Computed values

r2SCAN meta-GGA run on rhombohedral K6CdF12 (space group R-3, #148) finished: formation energy per atom = -2.27 eV per atom
r²SCAN + SOC run on trigonal Rb2PdC2 (space group P-3m1, #164) finished: intrinsic conductivity per unit relaxation time (σ/τ) at T = 900 K = 0.0012 ×10¹⁸ per Ω m s
r2SCAN meta-GGA run on tetragonal Hf2Ni2GaSb (space group I-42d, #122) finished: elastic constant C11 = 264 GPa, elastic constant C12 = 84.1 GPa, elastic constant C13 = 82.5 GPa, elastic constant C33 = 261 GPa, elastic constant C44 = 84.4 GPa, elastic constant C66 = 85.0 GPa
r2SCAN meta-GGA run on monoclinic Cu3Ni3Sn2 (space group Pm, #6), +2.4% (010) biaxial strain finished: mean atomic volume = 13.5 Å³ per atom
time-dependent r²SCAN run on zincblende BP finished: position of the main maximum of −Im(1/ε) in TD-DFT = 22.4 eV
rSCAN run on cubic AgSeF6 (space group Fm-3m, #225) (remark: doubtful: it includes the strain energy of another functional's geometry) finished: formation energy per atom = -1.56 eV per atom
r²SCAN+U run on orthorhombic FeZrF6 (space group Immm, #71) (remark: has imaginary modes; without LO-TO splitting) finished: highest optical phonon frequency at Γ = 651 cm-1
r2SCAN meta-GGA run on triclinic YMg2Co (space group P-1, #2), (001) surface, terminated by Mg over Mg and Y finished: local magnetic moment of the topmost Co atoms = 1.23 μB